Calculated properties

With r2SCAN, we obtain for AcPdGa (space group P-6m2) an electric field gradient Vzz at Ga of 8.70 ×10²¹ V/m², a Ga-site field-gradient asymmetry parameter of 0.00, a magnitude of e²qQ/h at the Ga site of 36.0 MHz and a highest Ga NQR frequency of 18.0 MHz.